Simulation summary

crystal & symmetry & functional & result \\
\hline
In3GaTeSeS2 & Pm & AM05 & cell volume 207.7 Å³; number of formula units Z 1 \\
intermetallic NbZn2Ag & P4/mmm & DFT-HSE06 & cell volume 64.01 Å³; number of atoms in the cell 4; volume per atom 16.00 Å³ \\
HgSnS2 & P-6m2 & rev-vdW-DF2 & cell volume (Z = 2) 255.3 Å³; volume per atom 31.91 Å³ \\
Cu & - & DFT (LDA) & cell volume 43.77 Å³; number of atoms in the cell 4 \\
wurtzite CdS & P63mc & DFT-PBEsol & cell volume 99.29 Å³; number of atoms in the cell 4 \\
Al2Sn2Se3S & Fmm2 & OFR2 & cell volume 798.9 Å³; number of atoms in the cell 32; volume per atom 24.97 Å³ \\
intermetallic Sc2HfGa5 & I4mm & DFT-PBEsol & cell volume (Z = 2) 279.8 Å³ \\
cesium magnesium scandium iodide CsMgScI6 & P312 & r2SCAN+rVV10 & cell volume 412.6 Å³; number of formula units Z 1 \\
Al4In4P4SbAs3 & Cm & SevenNet-l3i5 (machine-learned potential) & cell volume (32 atoms) 822.5 Å³ \\
CdI2-type PdTe2 & - & OFR2 & cell volume 72.51 Å³; number of atoms in the cell 3 \\
La2O2Se & P-3m1 & CHGNet 0.3.0 (machine-learned potential) & cell volume (Z = 1) 105.9 Å³ \\
cadmium tin oxide CdSnO3 & R3c & DFT-HSE06 & cell volume (hexagonal axes) 370.3 Å³; number of atoms in the cell 30 \\
lithium beryllium oxide Li2BeO2 & Ibam & DFT-r2SCAN & cell volume 151.6 Å³; number of atoms in the cell 20 \\
B1 LaSb & - & MACE-MPA-0 (machine-learned potential) & cell volume 282.8 Å³; number of atoms in the cell 8 \\
Ti2V6C4As3P & Cm & PET-OMat-S (machine-learned potential) & cell volume (32 atoms) 386.6 Å³; volume per atom 12.08 Å³ \\
indium aluminum sulfide InAlS3 & R3c & PET-OMat-S (machine-learned potential) & cell volume (hexagonal axes) 597.8 Å³; number of formula units Z 6 \\
lutetium sulfide LuS & F-43m & DFT-r2SCAN & cell volume 207.9 Å³; number of atoms in the cell 8 \\
Cu2ScYO2Se2 & P4mm & DFT-r2SCAN & cell volume 124.7 Å³; number of formula units Z 1; volume per atom 15.58 Å³ \\
hafnium zirconium nitride HfZrN2 & P4/mmm & RPBE & cell volume 48.33 Å³; number of formula units Z 1; volume per atom 12.08 Å³ \\
Ti2O5C2N2 & C2/m & r2SCAN+rVV10 & cell volume 290.2 Å³; number of atoms in the cell 22; volume per atom 13.19 Å³ \\
intermetallic Ni2CuSn & Pmmm & HSEsol+SOC & cell volume 202.0 Å³; number of formula units Z 4 \\
V2ZrHfS4Se4 & C2/m & rev-vdW-DF2 & cell volume (24 atoms) 503.6 Å³; volume per atom 20.98 Å³ \\
barium vanadium oxide Ba2V2O7 & P-1 & DFT-r2SCAN & cell volume (Z = 4) 721.2 Å³; volume per atom 16.39 Å³ \\
potassium iron chloride KFeCl4 & P21/c & DFT-HSE06 & cell volume (24 atoms) 756.0 Å³; volume per atom 31.50 Å³ \\
intermetallic Sr3MgIn12 & P4/mmm & DFT-r2SCAN & cell volume 440.8 Å³; number of atoms in the cell 16; volume per atom 27.55 Å³ \\
CuTiS2 & R3m & optB86b-vdW & cell volume (hexagonal axes, 12 atoms) 194.8 Å³ \\
VIr3 & P63/mmc & DFT-r2SCAN & cell volume 110.2 Å³; number of atoms in the cell 8; volume per atom 13.78 Å³ \\
SiTe & P63/mmc & DFT (LDA) & cell volume 93.55 Å³; number of atoms in the cell 4 \\
titanium tantalum carbide TiTa5C3 & R3 & SG4 & cell volume (hexagonal axes) 364.0 Å³; number of atoms in the cell 27 \\
V2WFe & Fm-3m & r2SCAN+rVV10 & cell volume (16 atoms) 206.3 Å³ \\
indium gallium aluminum oxide InGa2AlO6 & R3 & SevenNet-l3i5 (machine-learned potential) & cell volume (hexagonal axes) 314.2 Å³; number of atoms in the cell 30; volume per atom 10.47 Å³ \\
GdFe(CN)6·4H2O & Cmcm & r2SCAN+rVV10 & cell volume 1250 Å³; number of atoms in the cell 104 \\